When non-crystalline In<sub>11</sub>Si<sub>21</sub>Te<sub>68</sub> is calculated with r²SCAN+rVV10 (remark: a learned potential made the glass), the density (d) is 4.869 g/cm³, the elastic modulus (E) is 19.550 GPa, the average coordination number Z is 2.763, the mean bond length is 2.652 Å and the E<sub>form</sub> is -0.067 eV/atom. When non-crystalline Si<sub>0.25</sub>Se<sub>0.75</sub> is calculated with r²SCAN+rVV10 (remark: a learned potential made the glass), the mass per unit volume is 3.53 g/cm³. We ran DFT (r2SCAN) on triclinic Ba<sub>6</sub>In<sub>4</sub>NHOF<sub>24</sub> (#1) and found that its theoretical density is 5.45 g/cm³, its signed distance to the hull of all other phases (positive above) is 107 meV atom⁻¹ and its cohesive energy of the solid is 4.68 eV/atom. When rhombohedral intermetallic Ta<sub>3</sub>MnFe<sub>8</sub> (#160) is calculated with DFT (r2SCAN), the theoretical density is 10.94 g/cm³, the signed distance to the hull of all other phases (positive above) is -6 meV atom⁻¹, the cohesive energy of the solid is 5.47 eV/atom and the density of states at the Fermi energy is 0.57 per eV per atom. When tetragonal K<sub>3</sub>Re<sub>2</sub>NCl<sub>10</sub> (#139) is calculated with r²SCAN+rVV10, the theoretical density is 3.45 g/cm³. We ran r²SCAN+rVV10 on monoclinic FeScAlCrTe<sub>6</sub> (#8) and found that its theoretical density is 5.19 g/cm³, its signed distance to the hull of all other phases (positive above) is 70 meV atom⁻¹ and its cohesive energy of the solid is 3.73 eV/atom. When MgSc3GeN5 (Cmc21) is calculated with DFT (r2SCAN), the theoretical density is 4.41 g/cm³ and the cohesive energy of the solid is 5.69 eV/atom. We ran DFT (r2SCAN) on UMnIrSn (F-43m) and found that its theoretical density is 12.96 g/cm³, its signed distance to the hull of all other phases (positive above) is 197 meV atom⁻¹, its cohesive energy of the solid is 5.07 eV/atom and its density of states at the Fermi energy is 0.32 per eV per atom.